Computed values

formula; space group; functional; result
orthorhombic Y₂In₃Al₃; Pmmm; r²SCAN; "cell volume 174.4 Å³; number of formula units Z 1; volume per atom 21.80 Å³"
orthorhombic NbWMo₂Se₈; Imm2; r²SCAN+D3(BJ); "unit cell volume 499.9 Å³; number of formula units Z 2; volume per atom 20.83 Å³"
monoclinic LaYS₄; P2₁; r²SCAN+rVV10; "cell volume 257.9 Å³; number of atoms in the cell 12"
monoclinic YO₂; C2/m; MS-PBEl; unit-cell volume (Z = 4) 157.8 Å³
K6MgO4; P63mc; r²SCAN+rVV10; cell volume V (22 atoms) 398.6 Å³
monoclinic Er₂UCo₂; C2/m; r²SCAN; "cell volume V 196.2 Å³; number of formula units Z 2; volume per atom 19.62 Å³"
Cs2NaSbO4; I-4; HSE06; unit cell volume (Z = 2) 354.3 Å³
HfMn6GaSn5; P-6m2; r²SCAN; "conventional cell volume 233.9 Å³; number of atoms in the cell 13; volume per atom 17.99 Å³"
hexagonal BaPtTe; P6₃/mmc; r²SCAN+rVV10; unit cell volume (6 atoms) 171.9 Å³
anatase TiO₂; I4₁/amd; PET-MAD-S 1.6 (machine-learned potential); cell volume (12 atoms) 136.0 Å³
rhombohedral ScIn(BO₃)₂; R3̄; r²SCAN; "volume of the unit cell (hexagonal axes, 30 atoms) 307.2 Å³; volume per atom 10.24 Å³"
monoclinic ScCoAs; P2₁/m; r²SCAN; "unit cell volume (Z = 6) 271.3 Å³; volume per atom 15.07 Å³"